Calculated properties

- Sn3TeSe2 (space group Immm, No. 71): r2SCAN+rVV10 electronic density of states at the Fermi level N(E_F) 0.020 per eV per atom
- Pd4CuGa (space group Cmmm, No. 65): DFT (r2SCAN) electronic density of states at the Fermi level N(E_F) 0.33 per eV per atom
- YCu4In (space group F-43m, No. 216): DFT (r2SCAN) electronic density of states at the Fermi level N(E_F) 0.035 per eV per atom
- SrNi2Al9 (space group I41/amd, No. 141): DFT (r2SCAN) electronic density of states at the Fermi level N(E_F) 0.35 per eV per atom
- SrRu2C2 (space group Fddd, No. 70): DFT (r2SCAN) electronic density of states at the Fermi level N(E_F) 0.18 per eV per atom
- CaCu5In (space group I-4m2): DFT (r2SCAN) electronic density of states at the Fermi level N(E_F) 0.35 per eV per atom
- antiperovskite Sc3TlC: DFT (r2SCAN) electronic density of states at the Fermi level N(E_F) 0.058 per eV per atom
- Sc3Co4P4 (space group Immm, No. 71): DFT (r2SCAN) electronic density of states at the Fermi level N(E_F) 0.37 per eV per atom
- Nb2CoSi2 (space group Immm): DFT (r2SCAN) electronic density of states at the Fermi level N(E_F) 0.56 per eV per atom
- TiNbMo (space group Fmm2, No. 42): DFT (r2SCAN) electronic density of states at the Fermi level N(E_F) 1.19 per eV per atom
- La3RhPt8 (space group R-3m, No. 166): DFT (r2SCAN) electronic density of states at the Fermi level N(E_F) 0.74 per eV per atom
- Ca2MgPt2Ga3 (space group Cm): DFT (r2SCAN) electronic density of states at the Fermi level N(E_F) 0.41 per eV per atom
- CeMn2Si2 (space group I4/mmm, No. 139): DFT (r2SCAN) electronic density of states at the Fermi level N(E_F) 0.81 per eV per atom
- La4ScTe5 (space group I4/mmm, No. 139): r2SCAN+rVV10 electronic density of states at the Fermi level N(E_F) 0.71 per eV per atom
- Sc2RuZn (space group P4/mmm): DFT (r2SCAN) electronic density of states at the Fermi level N(E_F) 0.57 per eV per atom
- SrRh2Cu (space group R3m): DFT (r2SCAN) electronic density of states at the Fermi level N(E_F) 0.74 per eV per atom
- MgPt2Ge (space group Cmcm, No. 63): DFT (r2SCAN) electronic density of states at the Fermi level N(E_F) 0.23 per eV per atom
- Y2Ni12P7 (space group P-6, No. 174): DFT (r2SCAN) electronic density of states at the Fermi level N(E_F) 0.47 per eV per atom
- Ti2MnPdSb2 (space group R3m): DFT (r2SCAN) electronic density of states at the Fermi level N(E_F) 0.36 per eV per atom
- La3MnPt8 (space group R3m, No. 160): DFT (r2SCAN) electronic density of states at the Fermi level N(E_F) 0.46 per eV per atom
- MnFeAl2 (space group Pmm2, No. 25): DFT (r2SCAN) electronic density of states at the Fermi level N(E_F) 0.45 per eV per atom
- Ti4SnBi (space group C2/m, No. 12): DFT (r2SCAN) electronic density of states at the Fermi level N(E_F) 0.61 per eV per atom
- MnRh4CuAl2 (space group P4/mmm): DFT (r2SCAN) electronic density of states at the Fermi level N(E_F) 0.54 per eV per atom
- Mn3B (space group Cmcm, No. 63): DFT (r2SCAN) electronic density of states at the Fermi level N(E_F) 0.23 per eV per atom